Calculations on non-crystalline SnAlInOx (Sn:Al:In = 49:40:11) with r²SCAN+rVV10 (remark: a learned potential made the glass) yield a mass density of 5.59 g cm⁻³.
Calculations on Ba3Ti2O7 [I4/mmm, tetragonal] with HSE yield a calculated band gap of 3.4 eV.
Calculations on RuW3CN3 [P-6m2, hexagonal] with PET-OMAD-S (machine-learned potential) yield a lowest zone-center optical phonon frequency (negative if imaginary) of -250.0 cm-1.
With r²SCAN, we obtain for Si2C3 [C2/m] (-1% uniaxial strain along [100]) a directionally averaged hole effective mass (harmonic mean) of 0.396 m_0, an energy difference ΔE with respect to the unstrained lattice of 1.302 meV atom⁻¹ and a uniaxial stress σ (positive in tension) of -4.132 GPa.